First-principles data

Ca2Co3Cd (space group R-3m)
functional: r2SCAN+rVV10
unit cell volume (hexagonal axes, 18 atoms): 318.7 Å³

Nb5TaIr2 (space group P-4m2)
functional: TM
unit cell volume (8 atoms): 135.0 Å³

A15 Zr3Sn (space group Pm-3n)
functional: r2SCAN
unit cell volume (8 atoms): 179.2 Å³
volume per atom: 22.40 Å³

MgZnTe2 (space group R3m)
functional: PBE
unit cell volume (hexagonal axes): 383.6 Å³
number of formula units Z: 3

AgTaCl7 (space group P-1)
functional: r2SCAN+rVV10
unit cell volume (18 atoms): 472.5 Å³

GaP3O9 (space group Cc)
functional: MACE-MPA-0+D3(BJ) (machine-learned potential)
unit cell volume: 633.4 Å³
number of atoms in the cell: 52
volume per atom: 12.18 Å³

Mg3Y (space group Pm-3m)
functional: rev-vdW-DF2
unit cell volume: 100.0 Å³
number of atoms in the cell: 4

CuSc2B4O10 (space group P21/c)
functional: r2SCAN+U
unit cell volume (Z = 2): 284.9 Å³

CaLa2Zn3 (space group P4/mmm)
functional: BEEF-vdW
unit cell volume (Z = 1): 161.1 Å³

Y2InGa2As5 (space group I4mm)
functional: r2SCAN
unit cell volume: 447.6 Å³
number of formula units Z: 2

Li3LaAs2 (space group P-3m1)
functional: PBEsol
unit cell volume: 111.9 Å³
number of atoms in the cell: 6

Ca3N2 (space group P-3m1)
functional: optB88-vdW
unit cell volume: 86.38 Å³
number of formula units Z: 1

Fe5Co2Ni3 (space group P4/mmm)
functional: PBEsol
unit cell volume: 107.7 Å³
number of formula units Z: 1

TiNiCuAl (space group P4mm)
functional: PET-OMat-S (machine-learned potential)
unit cell volume (4 atoms): 53.16 Å³
volume per atom: 13.29 Å³

Li6EuAl6 (space group C2/m)
functional: PBE+U
unit cell volume: 470.6 Å³
number of atoms in the cell: 26
volume per atom: 18.10 Å³

TiRh4 (space group I4/m)
functional: PET-MAD-S 1.6 (machine-learned potential)
unit cell volume: 140.9 Å³
number of atoms in the cell: 10

Ge6O (space group P-31c)
functional: PBEsol
unit cell volume: 231.9 Å³
number of atoms in the cell: 14

LuSc3O6 (space group R-3)
functional: LDA
unit cell volume (hexagonal axes, 30 atoms): 370.1 Å³
volume per atom: 12.34 Å³

BaZnOTe (space group R3m)
functional: HSEsol
unit cell volume (hexagonal axes): 301.7 Å³
number of formula units Z: 3

Ba2Ag5Zn3 (space group P-4m2)
functional: r2SCAN
unit cell volume: 235.8 Å³
number of atoms in the cell: 10

TiSi5C6 (space group P31m)
functional: PET-OMat-S (machine-learned potential)
unit cell volume: 131.4 Å³
number of atoms in the cell: 12

GaAl4P5 (space group I-4)
functional: GFN1-xTB (tight binding)
unit cell volume: 432.2 Å³
number of formula units Z: 2

Nb9FeRu2 (space group C2/m)
functional: LDA
unit cell volume: 378.1 Å³
number of atoms in the cell: 24

NbMoSi (space group P-62m)
functional: PET-OMAD-S (machine-learned potential)
unit cell volume: 136.2 Å³
number of atoms in the cell: 9
volume per atom: 15.14 Å³

NdBO3 (space group Pnma)
functional: r2SCAN
unit cell volume: 234.6 Å³
number of formula units Z: 4

Cu4TiS4 (space group I-42m)
functional: HSE06
unit cell volume: 318.8 Å³
number of formula units Z: 2

Na2B3N3S (space group P321)
functional: r2SCAN+rVV10
unit cell volume (Z = 1): 126.9 Å³

Sn3SiGe4 (space group Fmm2)
functional: PBE
unit cell volume: 891.3 Å³
number of formula units Z: 4

UNiZn (space group P-62m)
functional: r2SCAN
unit cell volume (Z = 3): 152.0 Å³
volume per atom: 16.89 Å³

La4Si3O12 (space group R-3m)
functional: PBEsol
unit cell volume (hexagonal axes, 57 atoms): 608.9 Å³
volume per atom: 10.68 Å³

Al2AsSb (space group R3m)
functional: PBE
unit cell volume (hexagonal axes): 321.0 Å³
number of formula units Z: 3
volume per atom: 26.75 Å³

W2Mn3Au (space group P63/mmc)
functional: r2SCAN
remark: doubtful
unit cell volume (Z = 2): 160.4 Å³